We ran MACE-MPA-0 (machine-learned potential) on FeCo$_3$Ni$_3$ (P6$_3$/m) and found that its volume of the conventional unit cell (14 atoms) is 155.1 Å³.
We ran PBE on MgZrTa$_2$O$_8$ (Cm) and found that its unit cell volume (Z = 2) is 312.0 Å³.
When HgN$_2$ (C2/m) is calculated with PBEsol, the unit cell volume is 144.8 Å³, the number of formula units Z is 2 and the volume per atom is 24.13 Å³.
We ran r2SCAN on CeTaN$_3$ (R3c) and found that its unit cell volume (hexagonal axes) is 385.8 Å³, its number of formula units Z is 6 and its volume per atom is 12.86 Å³.
We ran PBEsol on Cu$_4$BiAsP$_2$S$_4$ (Pm) and found that its conventional cell volume (12 atoms) is 229.2 Å³.
We ran SevenNet-l3i5 (machine-learned potential) on Sr$_2$SbH (P4/mmm) and found that its cell volume V is 126.0 Å³ and its number of atoms in the cell is 4.
We ran r2SCAN on IrPtZn$_2$ (Fm-3m) and found that its conventional cell volume is 220.0 Å³ and its number of atoms in the cell is 16.
We ran rVV10 on CuH4VO4 (P-1) and found that its volume of the unit cell (Z = 1) is 96.35 Å³.
When CoAg$_3$ (P-6m2) is calculated with MACE-MPA-0 (machine-learned potential), the volume of the unit cell (4 atoms) is 65.58 Å³.
We ran r2SCAN on ScPtAl (P-62m) and found that its unit-cell volume (9 atoms) is 157.1 Å³ and its volume per atom is 17.45 Å³.
We ran r²SCAN+D3(BJ) on Hf$_2$WAu (Cmmm) and found that its unit cell volume is 148.5 Å³, its number of formula units Z is 2 and its volume per atom is 18.56 Å³.
We ran PBEsol on C1b NiMnSb and found that its unit cell volume is 197.1 Å³ and its number of formula units Z is 4.
We ran PBEsol on Ba$_2$Ti$_3$TaAs$_4$O$_2$ (Cmmm) and found that its unit cell volume is 470.9 Å³, its number of formula units Z is 2 and its volume per atom is 19.62 Å³.
We ran MACE-MPA-0 (machine-learned potential) on YGaN$_2$ (I-42d) and found that its volume of the conventional unit cell is 221.7 Å³ and its number of formula units Z is 4.
We ran PBEsol on RuInS$_4$ (P2$_1$/c) and found that its cell volume V (Z = 2) is 217.0 Å³ and its volume per atom is 18.08 Å³.
When Mg$_3$Zn$_2$O$_5$ (I4/mmm) is calculated with rigid-ion Morse (force field), the cell volume is 186.8 Å³ and the number of formula units Z is 2.
We ran HSE06 on Ti$_6$C$_3$S$_2$ (C2/m) and found that its volume of the unit cell (Z = 2) is 284.8 Å³.
We ran r2SCAN on Ti3Rh2Pt (P4/mmm) and found that its cell volume (Z = 1) is 89.68 Å³ and its volume per atom is 14.95 Å³.
We ran PET-OMat-S (machine-learned potential) on Mg$_2$Pd$_6$B (Fm-3m) and found that its volume of the unit cell is 535.8 Å³ and its number of formula units Z is 4.
We ran SevenNet-l3i5 (machine-learned potential) on Zr$_3$C$_2$N (I4/mmm) and found that its unit cell volume is 154.9 Å³ and its number of formula units Z is 2.
We ran r2SCAN on BaZn2Bi2 (Pnma) and found that its cell volume (20 atoms) is 597.2 Å³.
When Mn3Fe (Amm2) is calculated with r2SCAN, the cell volume (Z = 2) is 106.4 Å³ and the volume per atom is 13.30 Å³.
We ran PBEsol on Mo$_3$Rh$_5$ (Amm2) and found that its volume of the unit cell is 224.3 Å³, its number of formula units Z is 2 and its volume per atom is 14.02 Å³.
When BaPbF6 (P-1) is calculated with r2SCAN, the conventional cell volume (32 atoms) is 488.3 Å³.
When Sr2HfTiO6 (I4/m) is calculated with r2SCAN, the volume of the unit cell (20 atoms) is 255.7 Å³.
When fluorite-type RaF$_2$ is calculated with r2SCAN, the volume of the conventional unit cell (Z = 4) is 261.0 Å³.
We ran r2SCAN on Mn3Fe2CoNi3 (P4mm) and found that its conventional cell volume is 218.0 Å³ and its number of atoms in the cell is 18.
We ran PBEsol on CdSbAs (P3m1) and found that its cell volume V is 72.30 Å³ and its number of atoms in the cell is 3.
When TiNbPt$_6$ (P4/mmm) is calculated with PBEsol, the unit cell volume (Z = 1) is 121.1 Å³.
We ran PET-OMat-S (machine-learned potential) on CuAu-ordered AlGaAs$_2$ and found that its conventional cell volume is 94.72 Å³ and its number of formula units Z is 1.
When ZrMoP (P-62m) is calculated with r2SCAN, the unit-cell volume is 143.6 Å³ and the number of atoms in the cell is 9.
We ran r²SCAN+rVV10 on Li$_3$InTe$_2$I$_2$ (P4/mmm) and found that its unit cell volume (8 atoms) is 215.7 Å³ and its volume per atom is 26.96 Å³.